Calculated properties

MgMn₂Te₃ [I-4m2, No. 119]
functional: r²SCAN+rVV10
total magnetic moment: 0.00 μB/formula unit